Computed values

Q: What does GGA-PBEsol give for Ni6Pt6PdCo (Cm)?
A: The cell volume V is 364.2 Å³ and the number of formula units Z is 2.

Task: estimate the PET-MAD-S 1.6 (machine-learned potential) result for SnRbKCl6 (P3m1).
Answer: cell volume V 260.1 Å³ and number of formula units Z 1

Task: estimate the GGA-PBEsol result for Hf3TiO8 (Amm2).
Answer: cell volume V (24 atoms) 252.7 Å³

Q: What does GGA-PBE give for HfTi2C3 (C2/m)?
A: The cell volume V (Z = 4) is 265.2 Å³ and the volume per atom is 11.05 Å³.

Q: What does r²SCAN give for AmP7 (P21/c)?
A: The cell volume V is 647.4 Å³ and the number of atoms in the cell is 32.

Task: estimate the GGA-PBEsol result for TiVIr6 (P-6m2).
Answer: cell volume V (8 atoms) 110.8 Å³

Task: estimate the r²SCAN result for FePdGe2 (P21/m).
Answer: cell volume V (8 atoms) 119.0 Å³ and volume per atom 14.87 Å³

Task: estimate the GGA-PBEsol result for CaBaF2Br2 (R3m).
Answer: cell volume V (hexagonal axes) 461.0 Å³ and number of formula units Z 3